Calculated properties

At the r2SCAN with spin–orbit coupling level, electrons as charge carriers in HfSi2O6 (C2/c, monoclinic) (remark: The electrons are so heavy that they may hop rather than move in bands, which the calculation assumes) shows a thermopower at 300 K for a doping level of 1e+18 cm⁻³ of -760 μV K⁻¹, a thermopower at 300 K for a doping level of 1e+19 cm⁻³ of -562 μV K⁻¹, a thermopower at 300 K for a doping level of 1e+20 cm⁻³ of -364 μV K⁻¹ and a thermopower at 300 K for a doping level of 1e+21 cm⁻³ of -167 μV K⁻¹.
At the DFT-HSE06 level, Cu2Cd2PSb (R3m) shows a theoretical electronic band gap of 0.00 eV.
At the r2SCAN+rVV10 level, KCs5H6 (C2/m, monoclinic) shows an electric field gradient V_zz at K of -0.141 ×10²¹ V/m², an asymmetry parameter η of the K EFG tensor of 0.52, a K quadrupolar coupling constant C_Q (absolute value) of 0.206 MHz and a maximum potassium nuclear quadrupole resonance (NQR) frequency of 0.108 MHz.
At the DFT-r2SCAN level, InAg4Ba (F-43m, cubic) shows a Re(ε) at 633 nm of -9.9 and an absorptive part ε_2 of the complex permittivity for 633 nm light of 26.
At the r2SCAN+rVV10 level, HfCuCsTe2Se (P2_1/m, monoclinic) shows an electric field gradient V_zz at Cs of -7.32 ×10²¹ V/m², an asymmetry parameter η of the Cs EFG tensor of 0.60, a Cs quadrupolar coupling constant C_Q (absolute value) of 0.607 MHz, a maximum cesium nuclear quadrupole resonance (NQR) frequency of 0.125 MHz, an electric field gradient V_zz at Cu of 1.98 ×10²¹ V/m² and an asymmetry parameter η of the Cu EFG tensor of 0.06.
At the DFT-r2SCAN level, MgCuNdSe3 (P2_1/m, monoclinic) shows a m_e* along a of 0.31 mₑ, an electron effective mass along b of 0.39 mₑ and an effective mass of electrons along the ab-plane normal of 1.2 mₑ.
At the DFT-HSE06 level, Ti9SnO20 (C2/m) shows a theoretical electronic band gap of 3.51 eV.
At the DFT-r2SCAN level, SrGeO3 (P212121) shows a largest electro-optic tensor element r_ij of 0.65 pm/V, a maximum n³r of 3.45 pm/V and a maximum n³r/ε with ε along the applied field of 0.35 pm/V.
At the r2SCAN+rVV10 level, SrZnSnSe4 (Ama2) shows a hole effective mass along the a axis of 0.64 mₑ, a m_h* (∥ c) of 1.1 mₑ and a m_h* (∥ b) of 2.6 mₑ.
At the r2SCAN with spin–orbit coupling level, electrons as charge carriers in ordered Mg0.5Zn0.5Te0.5Se0.5 (R3m, rhombohedral) shows a peak thermoelectric power factor per relaxation time at 300 K for a thermopower magnitude of 100 μV/K or more of 1.6 ×10¹⁰ W/(m K² s) and a peak thermoelectric power factor per relaxation time at 600 K for a thermopower magnitude of 100 μV/K or more of 17 ×10¹⁰ W/(m K² s).
According to DFT (LDA), Mo3ZrS5Te3 (P3m1, trigonal) has a net spin moment of 0.00 Bohr magnetons per atom.
At the DFT-HSE06 level, Zr2Ta2AgAu (P4mm) shows a mean density of states in a window of roughly ±0.4 eV centred on E_F of 0.684 states/eV per atom and a ΔE_mix vs. P4/nmm ZrTaAg and P4/nmm ZrTaAu of -1.858 meV atom⁻¹.
Measurements on Mg2Sn0.5Si0.5 (alloy, Fm-3m) find a Debye temperature of 262 K (polycrystal, calorimetric, Sb-doped; from T3 term counting one oscillator per formula unit, low-temperature heat capacity). At the DFT-r2SCAN level, ordered Mg2Sn0.5Si0.5 (P4/mmm, tetragonal) shows a ratio of bulk modulus to shear modulus of 1.21, a longitudinal sound velocity of 6.13 km s⁻¹, a transverse sound velocity of 3.85 km s⁻¹, a mean sound speed of 4.24 km s⁻¹, a Debye temperature θ_D of 441 K and a glass limit of κ_lat of 0.94 W/mK.
According to DFT-r2SCAN, Ir4Rh2Fe3 (C2/m, monoclinic) has an orbital-resolved DOS at E_F for Fe 3d (eV⁻¹ per Fe atom) of 0.55, an orbital-resolved DOS at E_F for Rh 4d (eV⁻¹ per Rh atom) of 0.65 and an orbital-resolved DOS at E_F for Ir 5d (eV⁻¹ per Ir atom) of 0.69.
According to DD-r2SCANH, CsKCdPbO4 (P2/m) has a theoretical electronic band gap of 2.64 eV.
At the G0W0+BSE level, Ga3Ba3Si2SbO14 (P321, trigonal) shows an electron–hole binding energy of the lowest direct excitonic state of 1.005 eV, an optical gap (lowest bright exciton) of 5.163 eV, an optical reflectivity at a wavelength of 589 nm of 7.934 % and an optical constant n at 589 nm of 1.784.
According to r2SCAN+U, Ni5O8 (Imm2) has a ΔH_f of -0.85 eV per atom.
According to DFT-r2SCAN, delafossite-type NbCuN2 has a ratio of bulk modulus to shear modulus of 3.40, a longitudinal sound velocity of 6.90 km s⁻¹, a transverse sound velocity of 3.17 km s⁻¹, a mean sound speed of 3.57 km s⁻¹, a Debye temperature θ_D of 460 K and a glass limit of κ_lat of 1.4 W/mK.
At the r2SCAN+rVV10 level, Cu3NbSe4 (100) [P-43m]/Ge (100) [Fd-3m] shows a shortest nearest-neighbor distance across the interface of 2.42 angstrom.
At the DFT-r2SCAN level, the (01-13) surface of Na2In3Bi3 (P3m1) shows a surface formation energy of 0.38 J/m^2.
At the r2SCAN+rVV10 level, Sn4BiS5 (I4, tetragonal) (remark: elastically unstable) shows a density ρ of 5.64 g/cm³.
At the r2SCAN+rVV10 level, GdPSeS3 (P-1, triclinic) shows an effective mass of holes at an angle of 14° to [1−1−1] of 0.79 mₑ, an effective mass of holes at an angle of 17° to [110] of 2.0 mₑ and an effective mass of holes at an angle of 20° to [101] of 3.7 mₑ.
According to DFT-r2SCAN, the (100) surface of Zn2Pd2Sc (C2/m, monoclinic) (Sc-terminated, with Pd beneath and, on the other side, Pd-terminated, with 2 Zn beneath) has an average surface energy of 1.40 J/m^2 and an isotropic part of the mean tensile surface stress of 1.0 N/m.
Experimentally, NbBiO4 (phase not stated) has a band gap of 3.5 eV. According to HISS, NbBiO4 (C2/c, monoclinic) has a theoretical E_g (HISS) of 4.28 eV and a theoretical difference between the lowest direct and fundamental band gaps (E_dir − E_g) in HISS of 0.09 eV.